Q: What does PET-MAD-S 1.6+D3(BJ) (machine-learned potential) give for AgAuIn<sub>2</sub>Te<sub>4</sub> (Fmm2)?
A: The bulk modulus is 21 GPa.

Task: estimate the r²SCAN result for Sr2NiSi (R3m).
Answer: G-modulus 10 GPa and Young's modulus 26 GPa